DFT results

Hg2 Se3 Te2 Zn3 [#160] by r2SCAN meta-GGA -> unit-cell volume (hexagonal axes) 831.0 Å³, number of formula units Z 3
Pt2 Ta1 Zn1 [#123] by r2SCAN meta-GGA -> unit cell volume (4 atoms) 60.64 Å³
Au3 Rb1 Se2 [#164] by MACE-MPA-0 (machine-learned potential) -> volume of the conventional unit cell (6 atoms) 190.0 Å³
Ga2 In1 P1 Sb2 [#119] by DFT (PBEsol) -> volume of the conventional unit cell (12 atoms) 328.4 Å³
Ag1 Sc5 Se8 [#216] by B1WC -> cell volume (Z = 4) 1376 Å³, volume per atom 24.57 Å³
Cd1 Mo1 Zr2 [#123] by r2SCAN meta-GGA -> conventional cell volume 81.25 Å³, number of atoms in the cell 4
Au2 Er1 [#139] by PBE0 -> volume of the unit cell (6 atoms) 121.9 Å³, volume per atom 20.32 Å³
H2 Mg7 O16 Si4 [#5] by vdW-DF2 -> cell volume V (58 atoms) 571.3 Å³
Ga2 Pt2 Sc1 Zn1 [#164] by r2SCAN meta-GGA -> unit cell volume (Z = 1) 96.48 Å³
Al1 Ga2 Nb1 [#139] by r2SCAN meta-GGA -> unit cell volume (Z = 2) 124.3 Å³
Cs1 Cu2 F6 Rb1 [#97] by HSE06 hybrid DFT -> unit cell volume 323.3 Å³, number of formula units Z 2
wurtzite BeSe by GFN1-xTB (tight binding) -> conventional cell volume (4 atoms) 68.15 Å³
C1 Si7 [#156] by DFT (PBEsol) -> cell volume 139.4 Å³, number of formula units Z 1, volume per atom 17.43 Å³
6H-ZnS by DFT-LDA -> volume of the conventional unit cell 224.5 Å³, number of formula units Z 6
AuInSe2 [R-3m] by HSE06 hybrid DFT -> unit cell volume (hexagonal axes) 265.6 Å³, number of atoms in the cell 12
Y3Rh7Ge4 [C2/m] by r2SCAN meta-GGA -> volume of the conventional unit cell 471.5 Å³, number of atoms in the cell 28, volume per atom 16.84 Å³
ScRh6Ir [Fm-3m] by r2SCAN meta-GGA -> cell volume V (32 atoms) 453.8 Å³
La2 Mg1 S4 [#227] by PET-OMat-S (machine-learned potential) -> cell volume (56 atoms) 1584 Å³, volume per atom 28.29 Å³
cubic CaSnO3 by DFT (PBE) -> unit cell volume (Z = 1) 67.08 Å³
Nb3 Re1 S8 [#187] by r2SCAN+D3(BJ) -> unit-cell volume 228.1 Å³, number of atoms in the cell 12
Ge1 Hf2 O8 Si1 [#65] by r2SCAN meta-GGA -> conventional cell volume 251.5 Å³, number of formula units Z 2
O5 Se1 Sr1 Zn1 [#15] by HSE06 hybrid DFT -> unit cell volume 393.4 Å³, number of atoms in the cell 32
Cu1 Li1 O4 V1 [#74] by r2SCAN meta-GGA -> cell volume V (28 atoms) 283.6 Å³
B1 C1 Mo2 [#63] by HSE06 hybrid DFT -> unit-cell volume 162.1 Å³, number of formula units Z 4
NiCu3 [P2/m] by r2SCAN meta-GGA -> cell volume V 44.72 Å³, number of atoms in the cell 4
B4 W1 Y1 [#55] by r2SCAN+rVV10 -> volume of the conventional unit cell 253.2 Å³, number of atoms in the cell 24
B2 Cu5 Rh5 [#216] by r2SCAN meta-GGA -> unit-cell volume (Z = 8) 1118 Å³
Ba1 Ca1 Ge1 S4 [#11] by PET-OMAD-S (machine-learned potential) -> unit cell volume 345.7 Å³, number of formula units Z 2
Ba1 Fe1 S5 Sm2 [#140] by DFT (PBE) -> conventional cell volume (36 atoms) 820.1 Å³
Cd4 Se3 Te1 [#215] by DFT-LDA -> unit cell volume (8 atoms) 229.8 Å³
S1 Se2 Sn2 [#6] by rVV10 -> unit-cell volume 261.3 Å³, number of atoms in the cell 10
Al4 O8 Sn1 [#12] by HSE06 hybrid DFT -> unit cell volume (Z = 2) 273.8 Å³